We ran GGA-PBEsol on PuOs2 (P63/mmc) and found that its unit cell volume (Z = 4) is 207.8 Å³ and its volume per atom is 17.32 Å³. When Zr2SSeTe2 (P3m1) is calculated with HSE06+D3(BJ), the unit cell volume is 301.6 Å³ and the number of atoms in the cell is 12. When SmBi2O4Br (P4/mmm) is calculated with r²SCAN, the unit cell volume (Z = 1) is 143.0 Å³ and the volume per atom is 17.87 Å³. We ran r²SCAN on LiAcFeH6 (P3m1) and found that its unit cell volume is 89.08 Å³ and its number of atoms in the cell is 9.